Calculated properties

## orthorhombic Pt₃Ni in Cmmm, no. 65
DFT (r2SCAN) results
nearest neighbours (Ni–Pt): 2.72 Å
nearest neighbours (Pt–Pt): 2.72 Å

## monoclinic AuK₄HI₂ in P2/m, no. 10
r²SCAN+rVV10 results
nearest neighbours (K–H): 3.09 Å
nearest neighbours (K–Au): 3.26 Å
nearest neighbours (K–I): 3.39 Å

## monoclinic Ra₆TeS₅ in C2/m, no. 12
r²SCAN+rVV10 results
nearest neighbours (Ra–S): 3.21 Å
nearest neighbours (Ra–Te): 3.48 Å

## BaHfS3 in R-3
r²SCAN+rVV10 results
nearest neighbours (Hf–S): 2.53 Å
nearest neighbours (Ba–S): 3.08 Å

## tetragonal AgYLa₂ in I4/mmm, no. 139
DFT (r2SCAN) results
nearest neighbours (Y–Ag): 3.10 Å
nearest neighbours (La–Ag): 3.32 Å
nearest neighbours (La–La): 3.56 Å

## CaYZn in I4mm
DFT (r2SCAN) results
nearest neighbours (Y–Zn): 3.02 Å
nearest neighbours (Ca–Zn): 3.19 Å

## SrLaMnN4 in P21/m
DFT (r2SCAN) results
nearest neighbours (Mn–N): 1.66 Å
nearest neighbours (La–N): 2.49 Å
nearest neighbours (Sr–N): 2.63 Å

## orthorhombic PdMgBa in Cmcm, no. 63
r²SCAN+rVV10 results
nearest neighbours (Mg–Pd): 2.69 Å
nearest neighbours (Ba–Pd): 3.33 Å

## K2VBr4 in Cmmm
r²SCAN+U+rVV10 results
nearest neighbours (V–Br): 2.68 Å
nearest neighbours (K–Br): 3.21 Å

## CoAlTeO6 in C2/c
r²SCAN+U results
nearest neighbours (Al–O): 1.89 Å
nearest neighbours (Te–O): 1.92 Å
nearest neighbours (Co–O): 2.03 Å

## tetragonal MnK₃H₅ in I4/mcm, no. 140
DFT (r2SCAN) results
nearest neighbours (Mn–H): 1.76 Å
nearest neighbours (K–H): 2.71 Å

## orthorhombic IrFeB in Fdd2, no. 43
DFT (r2SCAN) results
nearest neighbours (Ir–B): 2.08 Å
nearest neighbours (Fe–B): 2.19 Å

## Sr2FeO4 in I4/mmm
DFT (r2SCAN) results
nearest neighbours (Fe–O): 1.92 Å
nearest neighbours (Sr–O): 2.50 Å

## orthorhombic TiNa₂RbF₆ in Pnnm, no. 58
r²SCAN+U results
nearest neighbours (Ti–F): 1.97 Å
nearest neighbours (Na–F): 2.25 Å
nearest neighbours (Rb–F): 2.55 Å

## triclinic ScMnTl₂O₆ in P1, no. 1
DFT (r2SCAN) results
nearest neighbours (Mn–O): 1.90 Å
nearest neighbours (Sc–O): 2.06 Å
nearest neighbours (Tl–O): 2.13 Å

## orthorhombic EuFrSiS₄ in P2₁2₁2₁, no. 19
r²SCAN+rVV10 results
nearest neighbours (Si–S): 2.10 Å
nearest neighbours (Eu–S): 2.83 Å
nearest neighbours (Fr–S): 3.52 Å

## tetragonal Ga₄InZn₃Ba₂ in P4̄m2, no. 115
DFT (r2SCAN) results
nearest neighbours (Zn–Ga): 2.63 Å
nearest neighbours (In–Ga): 2.76 Å
nearest neighbours (Ba–Ga): 3.45 Å

## cubic RhCr₂ in Fd3̄m, no. 227
DFT (r2SCAN) results
nearest neighbours (Cr–Cr): 2.34 Å
nearest neighbours (Cr–Rh): 2.75 Å

## trigonal Pt₃PdTl₂S₆ in P3̄m1, no. 164
DFT (r2SCAN) results
nearest neighbours (Pt–S): 2.35 Å
nearest neighbours (Pd–S): 2.42 Å
nearest neighbours (Tl–Pt): 3.05 Å

## NaTl-type InLi
DFT (r2SCAN) results
nearest neighbours (Li–In): 2.96 Å
nearest neighbours (Li–Li): 2.96 Å

## ScAgSn2 in P4/mmm
DFT (r2SCAN) results
nearest neighbours (Ag–Sn): 3.09 Å
nearest neighbours (Sc–Sn): 3.09 Å

## monoclinic PuULa₂N₄ in P2/m, no. 10
DFT (r2SCAN) results
nearest neighbours (U–N): 2.28 Å
nearest neighbours (Pu–N): 2.48 Å
nearest neighbours (La–N): 2.62 Å

## monoclinic Ga₃Ca₂Ba₂ in C2/m, no. 12
DFT (r2SCAN) results
nearest neighbours (Ga–Ga): 2.66 Å
nearest neighbours (Ca–Ga): 3.12 Å
nearest neighbours (Ba–Ga): 3.39 Å

## monoclinic BaCdS₂O₈ in C2/m, no. 12
DFT (r2SCAN) results
nearest neighbours (S–O): 1.46 Å
nearest neighbours (Cd–O): 2.24 Å
nearest neighbours (Ba–O): 2.73 Å

## tetragonal NiMnZrSi₂ in I4̄m2, no. 119
DFT (r2SCAN) results
nearest neighbours (Si–Si): 2.31 Å
nearest neighbours (Mn–Si): 2.33 Å
nearest neighbours (Ni–Si): 2.33 Å
nearest neighbours (Zr–Si): 2.89 Å

## Ag3SbS4 in Pmn21
DFT (r2SCAN) results
nearest neighbours (Sb–S): 2.37 Å
nearest neighbours (Ag–S): 2.53 Å

## Sr2HgO2At2 in C2/m
r²SCAN+rVV10 results
nearest neighbours (Hg–O): 2.03 Å
nearest neighbours (Sr–O): 2.45 Å
nearest neighbours (Hg–At): 3.47 Å

## trigonal ReLiCsBr₆ in P3̄1c, no. 163
r²SCAN+rVV10 results
nearest neighbours (Re–Br): 2.52 Å
nearest neighbours (Li–Br): 2.68 Å
nearest neighbours (Cs–Br): 3.56 Å

## Sr2TiWO6 in P-1
r²SCAN+U results
nearest neighbours (Ti–O): 1.97 Å
nearest neighbours (W–O): 1.99 Å
nearest neighbours (Sr–O): 2.60 Å

## Mg3Rh3Ga2 in Immm
DFT (r2SCAN) results
nearest neighbours (Rh–Ga): 2.51 Å
nearest neighbours (Mg–Rh): 2.63 Å

## triclinic C₁₄H₁₄CoN₂O₈ in P1̄, no. 2
r²SCAN+rVV10 results
nearest neighbours (H–O): 0.98 Å
nearest neighbours (H–C): 1.08 Å
nearest neighbours (C–O): 1.26 Å
nearest neighbours (N–O): 1.32 Å
nearest neighbours (C–C): 1.33 Å
nearest neighbours (Co–O): 2.06 Å

## triclinic Rb₇EuFe₆O₃₄P₈ in P1̄, no. 2
r²SCAN+U results
nearest neighbours (P–O): 1.52 Å
nearest neighbours (Fe–O): 1.89 Å
nearest neighbours (Eu–O): 2.28 Å
nearest neighbours (Rb–O): 2.78 Å